Calculated properties

When ordered AgGa0.5Al0.5Se2 in I-4, tetragonal is calculated with r2SCAN+rVV10 and r2SCAN, the strongest Raman line is 177 cm-1, the strongest Raman line percent of area is 60, the strongest Raman line efficiency is 3100 ×10⁻⁹ per cm per sr, the total Raman efficiency is 5100 ×10⁻⁹ per cm per sr and the mean electronic permittivity is 6.84.

We ran r2SCAN+U on La5NiRe3O16 in P-1, triclinic and found that its hole mass (at 15° from [1−10]) is 3.7 m_e and its hole mass (at 15° from c) is 5.2 m_e.